Calculated properties

Crystal, Symmetry, System, Functional, Remark, Result
Ca2CuF6, #136, -, r2SCAN+U, -, E_f -3.4 eV atom⁻¹
GeSbTe glass (atomic ratio Ge:Sb:Te = 13:14:73), -, -, r2SCAN+rVV10, a learned potential made the glass, dens. 5.730 g/cm^3; elastic modulus (E) 22.980 GPa; average number of nearest neighbors per atom 2.610; mean bond length 2.821 Å; formation energy per atom (E_form) 0.049 eV atom⁻¹
TlCdRhCl6, P312, -, r2SCAN+rVV10, -, Rh 4d-band center vs. VBM (occupied states) -2.09 eV; occupation n_3p per Cl atom 5.4; Cl 3p-band center vs. VBM (occupied states) -2.63 eV
CuLi3O3, #136, evaluated at temperature T = 300 K, r2SCAN meta-GGA, -, median heat-carrier MFP 53 nm; median group velocity vg of the heat carriers 3.3 km/s; median relaxation time τ of the heat carriers 13 ps
zinc-blende SiGe, F-43m, "Ge vacancy, an ordered alloy", r2SCAN meta-GGA, v_Ge(0) can rearrange into a lower defect; v_Ge(-1) can rearrange into a lower defect, charge-state transition level (−1/0) referenced to the VBM 0.34 eV
Cr2GdSi2, #139, -, r2SCAN meta-GGA, -, electric field gradient Vzz at Gd -3.97 ×10²¹ V/m²; Gd-site field-gradient asymmetry parameter 0.00; Gd quadrupolar coupling constant CQ (absolute value) 122 MHz; position of the highest-frequency peak in the gadolinium NQR spectrum 60.9 MHz; electric field gradient Vzz at Cr 1.99 ×10²¹ V/m²; Cr-site field-gradient asymmetry parameter 0.00
nickel monoboride, #63, (111) facet, r2SCAN meta-GGA, "on (111), nearest to B", "EFS(NH3 dissociation, adjacent fragments, r²SCAN) -1.31 eV"
Am2Ce3O10, #12, -, r2SCAN meta-GGA, -, occupation n_5d per Ce atom 1.3; Ce 5d-band center vs. VBM (occupied states) -3.51 eV; occupation n_4f per Ce atom 0.9; Ce 4f-band center vs. VBM (occupied states) -1.90 eV; occupation n_6d per Am atom 1.3; Am 6d-band center vs. VBM (occupied states) -3.55 eV